Computed values

A fluorine atom occupying a sulfur lattice site (F<sub>S</sub>) in Ag1 Nb1 Rb2 S4 (No. 70) (at the defect's most favorable μ limit) was studied in r²SCAN+rVV10 with HSE06 band edges, where its defect formation energy with E<sub>F</sub> halfway between the VBM and CBM equals 1.70 eV.

Within r²SCAN with HSE06 band edges, O vacancy in Y3O4Br (Cmcm) (site 4c at 0 0.57 0.25, in the growth that favours it most) is found to have a defect formation energy with E<sub>F</sub> halfway between the VBM and CBM of -0.88 eV.

Within r²SCAN with HSE06 band edges, Co on Si's site in BaSiO3 (R-3m) (site 6c at 0 0 0.38, in the growth that favours it most) (remark: Its formation energy is below zero at every Fermi level, so either the crystal takes up this defect in bulk, or a competing phase that would limit it isn't listed) is found to have a defect formation energy with E<sub>F</sub> halfway between the VBM and CBM of -2.44 eV.

Within r²SCAN with HSE06 band edges, Sb vacancy in Li3Zn2SbO6 (C2/m) (in the growth that favours it most) is found to have a defect formation energy with E<sub>F</sub> halfway between the VBM and CBM of 5.31 eV.

Within r²SCAN with HSE06 band edges, a fluorine atom occupying an oxygen lattice site (F<sub>O</sub>) in aluminium orthovanadate (AlVO<sub>4</sub>) (No. 2) (2i, frac. coords. 0.25 0.8 0.53, growth conditions minimizing the defect's E<sub>form</sub>) (remark: further charges may be stable) is found to have a defect formation energy with E<sub>F</sub> halfway between the VBM and CBM of 0.46 eV.

Y on Cd's site in CdInPS (R3m) (in the growth that favours it most) was studied in r²SCAN+rVV10 with HSE06 band edges, where its defect formation energy with E<sub>F</sub> halfway between the VBM and CBM equals 1.05 eV.

An oxygen atom occupying an antimony lattice site (O<sub>Sb</sub>) in Rb1 Sb2 (No. 12) (4i, frac. coords. 0.43 0 0.18, growth conditions minimizing the defect's E<sub>form</sub>) was studied in r²SCAN+rVV10 with HSE06 band edges, where its defect formation energy with E<sub>F</sub> halfway between the VBM and CBM equals 1.32 eV.

Within r²SCAN with HSE06 band edges, a hydrogen interstitial (H<sub>i</sub>) in Ba2 C2 F3 O6 Y1 (No. 60) (at the defect's most favorable μ limit) is found to have a defect formation energy with E<sub>F</sub> halfway between the VBM and CBM of 1.92 eV.

Within r²SCAN with HSE06 band edges, a chlorine atom occupying an oxygen lattice site (Cl<sub>O</sub>) in strontium orthogermanate (Sr<sub>2</sub>GeO<sub>4</sub>) (No. 14) (Wyckoff position 4e (0.14, 0.17, 0.14), at the chemical potential limit most favorable to the defect) is found to have a defect formation energy with E<sub>F</sub> halfway between the VBM and CBM of 1.24 eV.

A nitrogen atom occupying an oxygen lattice site (N<sub>O</sub>) in calcium magnesium diphosphate (CaMgP<sub>2</sub>O<sub>7</sub>) (No. 2) (2i, frac. coords. 0.22 0.89 0.02, growth conditions minimizing the defect's E<sub>form</sub>) was studied in r²SCAN with HSE06 band edges, where its defect formation energy with E<sub>F</sub> halfway between the VBM and CBM equals 0.87 eV.

Si on P's site in CoP3 (Im-3) (in the growth that favours it most) was studied in r²SCAN with HSE06 band edges, where its defect formation energy with E<sub>F</sub> halfway between the VBM and CBM equals -0.13 eV.

Within r²SCAN with HSE06 band edges, a nitrogen atom occupying a selenium lattice site (N<sub>Se</sub>) in Mg6 S1 Se5 (No. 12) (Wyckoff site 4g, x = 0, y = 0.33, z = 0, growth conditions minimizing the defect's E<sub>form</sub>) is found to have a defect formation energy with E<sub>F</sub> halfway between the VBM and CBM of 1.17 eV.